compound, space group, functional, result
HfNF, Pmmn, r2SCAN+rVV10, unit-cell volume 77.28 Å³; number of formula units Z 2; volume per atom 12.88 Å³
Hg₂CaP₂, I4/mmm, PBE+D3(BJ), unit-cell volume 222.9 Å³; number of atoms in the cell 10